Calculated properties

formula; space group; functional; K [GPa]
orthorhombic lead zirconium titanium oxide Pb5Zr3Ti2O15; Cmm2; r2SCAN; 106